DFT results

| crystal | space group | functional | gain of a spin spiral over the lowest collinear order, by the generalised Bloch theorem [meV per magnetic atom] |
|---|---|---|---|
| TiTaO₄ | I4₁md, tetragonal | LDA+U, by the generalised Bloch theorem | 0.2 |